{"formula": "Y3ScRu4", "sg": "P4/mmm", "xc": "r2SCAN", "unit cell volume [Å³]": 149.4, "number of atoms in the cell": 8}
{"formula": "alpha-beryllium sulfate", "xc": "LDA", "unit cell volume (Z = 2) [Å³]": 134.8, "volume per atom [Å³]": 11.23}
{"formula": "Lu2OSeF2", "sg": "R-3m, #166", "xc": "SevenNet-l3i5 (machine-learned potential)", "unit cell volume (hexagonal axes) [Å³]": 534.2, "number of formula units Z": 6}
{"formula": "Lu2BaS4", "sg": "Pnma, #62", "xc": "r2SCAN", "unit cell volume (28 atoms) [Å³]": 692.4}
{"formula": "AlZnAgPd", "sg": "F-43m, #216", "xc": "r2SCAN", "unit cell volume (16 atoms) [Å³]": 237.0}
{"formula": "CsFe2As2", "sg": "I4/mmm", "xc": "r2SCAN", "remark": "doubtful", "unit cell volume [Å³]": 216.4, "number of formula units Z": 2}
{"formula": "GeMoN4", "sg": "R3m, #160", "xc": "r2SCAN", "unit cell volume (hexagonal axes) [Å³]": 166.9, "number of atoms in the cell": 18, "volume per atom [Å³]": 9.270}
{"formula": "Ga2AgTa", "sg": "P4/mmm, #123", "xc": "rSCAN", "unit cell volume [Å³]": 64.23, "number of atoms in the cell": 4}
{"formula": "Sn4Ir5I2", "sg": "P-3m1, #164", "xc": "r2SCAN", "unit cell volume (11 atoms) [Å³]": 250.7, "volume per atom [Å³]": 22.79}
{"formula": "GeC2Si5", "sg": "I-4, #82", "xc": "r2SCAN", "unit cell volume [Å³]": 235.5, "number of formula units Z": 2, "volume per atom [Å³]": 14.72}
{"formula": "VTiClF5", "sg": "P1, #1", "xc": "r²SCAN+U", "unit cell volume [Å³]": 112.6, "number of formula units Z": 1}
{"formula": "V4Mn5Ti3Zr4", "sg": "I4mm, #107", "xc": "PBEsol", "unit cell volume [Å³]": 468.6, "number of atoms in the cell": 32}
{"formula": "MnFe4Pd2Ni", "sg": "P4/mmm", "xc": "PET-OMat-S (machine-learned potential)", "unit cell volume [Å³]": 99.94, "number of atoms in the cell": 8}
{"formula": "Ti4AlSiC2", "sg": "P-6m2", "xc": "rVV10", "unit cell volume (8 atoms) [Å³]": 108.7, "volume per atom [Å³]": 13.59}
{"formula": "GaAlAg4Y6", "sg": "C2/m, #12", "xc": "PBEsol", "unit cell volume [Å³]": 549.6, "number of atoms in the cell": 24}
{"formula": "Cs2Nb2TeSSe4", "sg": "P1", "xc": "r2SCAN", "unit cell volume [Å³]": 349.7, "number of atoms in the cell": 10}